Task: estimate the r²SCAN+rVV10 result for triclinic C15H9BF2O3 in P-1.
Answer: bulk over shear modulus 2.27, longitudinal sound speed 3.57 km/s, transverse sound speed 1.88 km/s, mean sound speed 2.10 km/s, Debye temperature 293 K and minimum lattice thermal conductivity 0.90 W/(m K)

Q: What does r²SCAN give for DyNiSb in F-43m?
A: The bulk over shear modulus is 1.59, the longitudinal sound speed is 4.52 km/s, the transverse sound speed is 2.64 km/s, the mean sound speed is 2.93 km/s, the Debye temperature is 317 K and the minimum lattice thermal conductivity is 0.72 W/(m K).

Q: What does r²SCAN give for rhombohedral Ag6F12Sn in R-3 (remark: metallic, and in good metals electrons carry most of the heat)?
A: The bulk over shear modulus is 6.17, the longitudinal sound speed is 3.62 km/s, the transverse sound speed is 1.32 km/s, the mean sound speed is 1.50 km/s, the Debye temperature is 181 K and the minimum lattice thermal conductivity is 0.57 W/(m K).

Q: What does r²SCAN+rVV10 give for trigonal BaNbS6Ta in P3?
A: The bulk over shear modulus is 2.46, the longitudinal sound speed is 3.33 km/s, the transverse sound speed is 1.71 km/s, the mean sound speed is 1.91 km/s, the Debye temperature is 196 K and the minimum lattice thermal conductivity is 0.45 W/(m K).

Q: What does r²SCAN give for tetragonal La2P3Rh4 in I-4m2 (remark: metallic, and in good metals electrons carry most of the heat)?
A: The bulk over shear modulus is 2.44, the longitudinal sound speed is 5.47 km/s, the transverse sound speed is 2.81 km/s, the mean sound speed is 3.15 km/s, the Debye temperature is 359 K and the minimum lattice thermal conductivity is 0.90 W/(m K).

Task: estimate the r²SCAN result for orthorhombic BaCaMnS3 in Pnma.
Answer: bulk over shear modulus 2.06, longitudinal sound speed 4.71 km/s, transverse sound speed 2.56 km/s, mean sound speed 2.85 km/s, Debye temperature 293 K and minimum lattice thermal conductivity 0.65 W/(m K)

Task: estimate the r²SCAN result for tetragonal Fe4NbZr5 in P4/mmm (remark: metallic, and in good metals electrons carry most of the heat).
Answer: bulk over shear modulus 2.50, longitudinal sound speed 4.97 km/s, transverse sound speed 2.54 km/s, mean sound speed 2.84 km/s, Debye temperature 329 K and minimum lattice thermal conductivity 0.84 W/(m K)

Task: estimate the r²SCAN+U result for MgMn5O9F in P1.
Answer: bulk over shear modulus 1.48, longitudinal sound speed 5.82 km/s, transverse sound speed 3.47 km/s, mean sound speed 3.84 km/s, Debye temperature 505 K and minimum lattice thermal conductivity 1.4 W/(m K)

Task: estimate the r²SCAN+rVV10 result for monoclinic As2Sb in C2/m (remark: metallic, and in good metals electrons carry most of the heat).
Answer: bulk over shear modulus 1.73, longitudinal sound speed 3.44 km/s, transverse sound speed 1.97 km/s, mean sound speed 2.19 km/s, Debye temperature 223 K and minimum lattice thermal conductivity 0.48 W/(m K)

Q: What does r²SCAN give for orthorhombic AgAsNa2 in Cmcm?
A: The bulk over shear modulus is 1.73, the longitudinal sound speed is 3.69 km/s, the transverse sound speed is 2.11 km/s, the mean sound speed is 2.35 km/s, the Debye temperature is 247 K and the minimum lattice thermal conductivity is 0.55 W/(m K).

Q: What does r²SCAN give for hexagonal Al12Co4Y3 in P63/mmc (remark: metallic, and in good metals electrons carry most of the heat)?
A: The bulk over shear modulus is 1.24, the longitudinal sound speed is 7.37 km/s, the transverse sound speed is 4.59 km/s, the mean sound speed is 5.06 km/s, the Debye temperature is 603 K and the minimum lattice thermal conductivity is 1.5 W/(m K).

Task: estimate the r²SCAN result for tetragonal BiPd6Zn in P4/mmm (remark: metallic, and in good metals electrons carry most of the heat).
Answer: bulk over shear modulus 3.96, longitudinal sound speed 4.17 km/s, transverse sound speed 1.81 km/s, mean sound speed 2.05 km/s, Debye temperature 243 K and minimum lattice thermal conductivity 0.69 W/(m K)